According to r2SCAN + spin-orbit coupling, holes in NaLa(SO4)2 in P-1 (remark: The holes are so heavy that they may hop rather than move in bands, which the calculation assumes) has a Seebeck coefficient at 900 K (doping 1e+18 per cm³) of 799 μV/K, a Seebeck coefficient at 900 K (doping 1e+19 per cm³) of 600 μV/K, a Seebeck coefficient at 900 K (doping 1e+20 per cm³) of 402 μV/K and a Seebeck coefficient at 900 K (doping 1e+21 per cm³) of 202 μV/K. At the r2SCAN + spin-orbit coupling level, holes in AgSnSbS4 in Imma (remark: The undoped crystal's own electrons and holes change the coefficient by 10 μV/K or more up to 10²⁰ per cm³ at 300 K, up to 10²⁰ at 600 K and up to 10²¹ at 900 K, and the second set's often at heavier doping and lower temperature too. Those values, of which some even have their sign reversed, hang on the gap, and on giving electrons and holes the same relaxation time. r2SCAN usually makes a gap too narrow. HSE06 gives these bands a gap of 0.43 eV) shows a Seebeck coefficient at 900 K (doping 1e+18 per cm³) of -64 μV/K, a Seebeck coefficient at 900 K (doping 1e+19 per cm³) of -59 μV/K, a Seebeck coefficient at 900 K (doping 1e+20 per cm³) of 5 μV/K and a Seebeck coefficient at 900 K (doping 1e+21 per cm³) of 156 μV/K. At the r2SCAN + spin-orbit coupling level, positive charge carriers (holes) in SrBiS2F in P4/nmm (remark: The undoped crystal's own electrons and holes change the coefficient by 10 μV/K or more up to 10¹⁸ per cm³ at 600 K and up to 10¹⁹ at 900 K, and the second set's often at heavier doping and lower temperature too. Those values, of which some even have their sign reversed, hang on the gap, and on giving electrons and holes the same relaxation time. r2SCAN usually makes a gap too narrow. HSE06 gives these bands a gap of 0.70 eV) shows a Seebeck coefficient at 900 K (doping 1e+18 per cm³) of -90 μV/K, a Seebeck coefficient at 900 K (doping 1e+19 per cm³) of 154 μV/K, a Seebeck coefficient at 900 K (doping 1e+20 per cm³) of 215 μV/K and a Seebeck coefficient at 900 K (doping 1e+21 per cm³) of 81 μV/K. At the HSE06 + spin-orbit coupling level, electrons in CdZnTe2 in P3m1 shows a Seebeck coefficient at 900 K (doping 1e+18 per cm³) of -368 μV/K, a Seebeck coefficient at 900 K (doping 1e+19 per cm³) of -185 μV/K and a Seebeck coefficient at 900 K (doping 1e+20 per cm³) of -72 μV/K. At the r2SCAN + spin-orbit coupling level, positive charge carriers (holes) in Sb2Te3 in P-3m1 (remark: The undoped crystal's own electrons and holes change the coefficient by 10 μV/K or more up to 10¹⁸ per cm³ at 300 K, up to 10¹⁹ at 600 K and up to 10²⁰ at 900 K, and the second set's often at heavier doping and lower temperature too. Those values hang on the gap, and on giving electrons and holes the same relaxation time. r2SCAN usually makes a gap too narrow. HSE06 gives these bands a gap of 0.16 eV) shows a Seebeck coefficient at 900 K (doping 1e+18 per cm³) of 8 μV/K, a Seebeck coefficient at 900 K (doping 1e+19 per cm³) of 66 μV/K, a Seebeck coefficient at 900 K (doping 1e+20 per cm³) of 220 μV/K and a Seebeck coefficient at 900 K (doping 1e+21 per cm³) of 120 μV/K. According to r2SCAN + spin-orbit coupling, positive charge carriers (holes) in SrPtO3 in Cmcm (remark: The undoped crystal's own electrons and holes change the coefficient by 10 μV/K or more up to 10¹⁸ per cm³ at 900 K, and the second set's often at heavier doping and lower temperature too. Those values hang on the gap, and on giving electrons and holes the same relaxation time. r2SCAN usually makes a gap too narrow. HSE06 gives these bands a gap of 2.86 eV) has a Seebeck coefficient at 900 K (doping 1e+18 per cm³) of 741 μV/K, a Seebeck coefficient at 900 K (doping 1e+19 per cm³) of 642 μV/K, a Seebeck coefficient at 900 K (doping 1e+20 per cm³) of 444 μV/K and a Seebeck coefficient at 900 K (doping 1e+21 per cm³) of 244 μV/K. At the r2SCAN + spin-orbit coupling level, electrons in the conduction band of Ba2InGaS5 in Cmc21 shows a Seebeck coefficient at 900 K (doping 1e+18 per cm³) of -629 μV/K, a Seebeck coefficient at 900 K (doping 1e+19 per cm³) of -431 μV/K, a Seebeck coefficient at 900 K (doping 1e+20 per cm³) of -235 μV/K and a Seebeck coefficient at 900 K (doping 1e+21 per cm³) of -67 μV/K. At the r2SCAN + spin-orbit coupling level, electrons in BaNbO3 in P63/mmc (remark: The undoped crystal's own electrons and holes change the coefficient by 10 μV/K or more up to 10¹⁹ per cm³ at 300 K, up to 10²⁰ at 600 K and up to 10²¹ at 900 K, and the second set's often at heavier doping and lower temperature too. Those values, of which some even have their sign reversed, hang on the gap, and on giving electrons and holes the same relaxation time. r2SCAN usually makes a gap too narrow. HSE06 gives these bands a gap of 0.84 eV) shows a Seebeck coefficient at 900 K (doping 1e+21 per cm³) of -138 μV/K. According to r2SCAN + spin-orbit coupling, positive charge carriers (holes) in cubic perovskite CsCaBr3 has a Seebeck coefficient at 900 K (doping 1e+18 per cm³) of 803 μV/K, a Seebeck coefficient at 900 K (doping 1e+19 per cm³) of 605 μV/K, a Seebeck coefficient at 900 K (doping 1e+20 per cm³) of 407 μV/K and a Seebeck coefficient at 900 K (doping 1e+21 per cm³) of 214 μV/K. According to HSE06 + spin-orbit coupling, positive charge carriers (holes) in LiLa2HO3 in Immm has a Seebeck coefficient at 900 K (doping 1e+18 per cm³) of 668 μV/K, a Seebeck coefficient at 900 K (doping 1e+19 per cm³) of 469 μV/K, a Seebeck coefficient at 900 K (doping 1e+20 per cm³) of 271 μV/K and a Seebeck coefficient at 900 K (doping 1e+21 per cm³) of 86 μV/K. According to r2SCAN + spin-orbit coupling, holes in TeO2 in Fdd2 has a Seebeck coefficient at 900 K (doping 1e+18 per cm³) of 831 μV/K, a Seebeck coefficient at 900 K (doping 1e+19 per cm³) of 632 μV/K, a Seebeck coefficient at 900 K (doping 1e+20 per cm³) of 434 μV/K and a Seebeck coefficient at 900 K (doping 1e+21 per cm³) of 236 μV/K. At the HSE06 + spin-orbit coupling level, electrons in the conduction band of Zn(AsF6)2 in P-1 shows a Seebeck coefficient at 900 K (doping 1e+18 per cm³) of -601 μV/K, a Seebeck coefficient at 900 K (doping 1e+19 per cm³) of -404 μV/K, a Seebeck coefficient at 900 K (doping 1e+20 per cm³) of -214 μV/K and a Seebeck coefficient at 900 K (doping 1e+21 per cm³) of -66 μV/K. According to r2SCAN + spin-orbit coupling, electrons in the conduction band of YAgO2 in P63/mmc has a Seebeck coefficient at 900 K (doping 1e+18 per cm³) of -589 μV/K, a Seebeck coefficient at 900 K (doping 1e+19 per cm³) of -392 μV/K and a Seebeck coefficient at 900 K (doping 1e+20 per cm³) of -202 μV/K. According to HSE06 + spin-orbit coupling, positive charge carriers (holes) in RbH2PO4·H2O in P21/c (remark: The holes are so heavy that they may hop rather than move in bands, which the calculation assumes) has a Seebeck coefficient at 900 K (doping 1e+18 per cm³) of 885 μV/K, a Seebeck coefficient at 900 K (doping 1e+19 per cm³) of 687 μV/K, a Seebeck coefficient at 900 K (doping 1e+20 per cm³) of 488 μV/K and a Seebeck coefficient at 900 K (doping 1e+21 per cm³) of 290 μV/K. At the r2SCAN + spin-orbit coupling level, positive charge carriers (holes) in In6S7 in P21/m (remark: The undoped crystal's own electrons and holes change the coefficient by 10 μV/K or more up to 10¹⁸ per cm³ at 600 K and up to 10¹⁹ at 900 K, and the second set's often at heavier doping and lower temperature too. Those values, of which some even have their sign reversed, hang on the gap, and on giving electrons and holes the same relaxation time. r2SCAN usually makes a gap too narrow. HSE06 gives these bands a gap of 0.81 eV) shows a Seebeck coefficient at 900 K (doping 1e+19 per cm³) of 246 μV/K, a Seebeck coefficient at 900 K (doping 1e+20 per cm³) of 170 μV/K and a Seebeck coefficient at 900 K (doping 1e+21 per cm³) of 58 μV/K. At the HSE06 + spin-orbit coupling level, electrons in the conduction band of Ga8SbAs7 in F-43m shows a Seebeck coefficient at 900 K (doping 1e+18 per cm³) of -310 μV/K, a Seebeck coefficient at 900 K (doping 1e+19 per cm³) of -157 μV/K and a Seebeck coefficient at 900 K (doping 1e+20 per cm³) of -134 μV/K.